[DFT-r2SCAN] CuMg(SeO₄)₂ in No. 14, for T = 600 K: cubic forces at classical thermal displacements percent of harmonic = 22, four phonon percent of heat carrying phonons scattering = 20, tunnelling percent of conductivity = 26
[vdW-DF3-opt2] pyrite-type MnTe₂: spin moment of Mn = 2.76 μB; vs experiment: ordered moment 5 μB (pyrite, for Mn)
[r²SCAN+U] CuMg₃₀MnO₃₂ in No. 123: bulk over shear modulus = 1.38, longitudinal sound speed = 9.33 km/s, transverse sound speed = 5.67 km/s, mean sound speed = 6.26 km/s, Debye temperature = 885 K, minimum lattice thermal conductivity = 2.6 W/(m K)
[DFT (LDA)] Pt₂Pd in No. 139, (110) slab, 5.9 Å thick film: work function = 5.8 eV
[DFT-r2SCAN] HoSnGe in No. 63: electrons per atom (filled shells, Ho 5d) = 2.2, band centre from the Fermi level (filled shells, Ho 5d) = -2.32 eV, electrons per atom (filled shells, Sn 5s) = 1.4, band centre from the Fermi level (filled shells, Sn 5s) = -7.25 eV, electrons per atom (filled shells, Sn 5p) = 2.6, band centre from the Fermi level (filled shells, Sn 5p) = -2.81 eV
[r²SCAN+rVV10] Cs2NaVS4 in P21/m: energy above hull = 0.0 meV/atom, cohesive energy = 3.89 eV/atom, density = 3.23 g/cm³
[r²SCAN+rVV10 with HSE06 band edges] Ta₃SBr₇ in No. 8, chlorine substituting for bromine, Wyckoff position 4b at (0.18, 0.25, 0.27), most favourable chemical potential limit for the defect: formation energy with Fermi level in mid gap = 0.01 eV
[DFT-r2SCAN] stannite-type Cu₂CdSiTe₄ (remark: no self-trapped carrier was found): hole self-trapping energy = 0.00 eV
[DFT-r2SCAN] Ba₃AuIn₂ in No. 15: electrons per atom (filled shells, Ba 5p) = 6.0, band centre from the Fermi level (filled shells, Ba 5p) = -14.33 eV, electrons per atom (filled shells, Au 5d) = 9.8, band centre from the Fermi level (filled shells, Au 5d) = -4.49 eV, electrons per atom (filled shells, In 5s) = 1.5, band centre from the Fermi level (filled shells, In 5s) = -5.23 eV
[r²SCAN+U] Li2SrNpF8 in C2: site moments (Np) = 2.62 μB
[DFT-PBEsol] Ba₂Se₃S in No. 1: bulk modulus = 37 GPa
[DFT-r2SCAN] Ca₁₀Sb₄O₃ in No. 139: states at the Fermi level = 0.36 per eV per atom